B3 In2 N5 (I-4m2, tetragonal)
functional: LDA
cell volume (20 atoms): 176.2 Å³

Hg1 K2 Se1 Te1 (P2_1/m, monoclinic)
functional: r2SCAN+D3(BJ)-ATM
cell volume (10 atoms): 366.2 Å³

K3B2Ta3O12 (P-62m)
functional: PBEsol
cell volume (Z = 1): 262.3 Å³
volume per atom: 13.11 Å³

Mn3Fe4 (I4/mmm)
functional: r2SCAN
cell volume: 176.8 Å³
number of formula units Z: 2
volume per atom: 12.63 Å³

InCrS2 (Cm)
functional: r2SCAN+rVV10
cell volume: 332.0 Å³
number of atoms in the cell: 16

Br2 Ca2 S1 (P6_3/mmc, hexagonal)
functional: r2SCAN+rVV10
cell volume (Z = 2): 281.5 Å³

rubidium silver telluride (RbAg3Te2) (P-3m1, trigonal)
functional: LDA
remark: doubtful: it relaxed to a cell whose proportions differ from the given one's by over 8%
cell volume (Z = 1): 186.7 Å³

lanthanum fluorosulfide (Pnma, orthorhombic)
functional: r2SCAN+D3(BJ)+SOC
cell volume: 268.5 Å³
number of formula units Z: 4
volume per atom: 22.38 Å³

lithium sodium tantalum oxide (Li2NaTa3O9) (P-3m1, trigonal)
functional: r2SCAN
cell volume (Z = 1): 184.0 Å³

Ba2MgZnAl (Cm)
functional: r2SCAN
cell volume: 323.5 Å³
number of atoms in the cell: 10

vanadium molybdenum iodide (VMoI6) (P4_2/m, tetragonal)
functional: r2SCAN+U+rVV10
cell volume: 609.9 Å³
number of formula units Z: 2

calcium cerium vanadium oxide (Ca3CeV4O12) (Pm, monoclinic)
functional: r2SCAN+U
cell volume (Z = 1): 221.0 Å³

Ag8 Ge1 S12 Si3 (P1, triclinic)
functional: SevenNet-l3i5 (machine-learned potential)
cell volume: 537.6 Å³
number of formula units Z: 1
volume per atom: 22.40 Å³

Ca8Hf3GeO16 (P21/m)
functional: HSEsol
cell volume: 710.1 Å³
number of formula units Z: 2
volume per atom: 12.68 Å³

Ge1 Mg12 Se24 Zn11 (Pm, monoclinic)
functional: HSEsol
cell volume (Z = 1): 1171 Å³

Al2 Ga1 In1 N3 Sb1 (Pm, monoclinic)
functional: HSE06
cell volume (8 atoms): 135.4 Å³